Simulation summary

Calculations on Ta₂NbSn₂ (#127) with MS-PBEl yield a volume per atom of 19.5 Å³/atom.
Calculations on RbNaAl₂Te₄ (#15) with r2SCAN+rVV10 yield a volume per atom of 34.8 Å³/atom.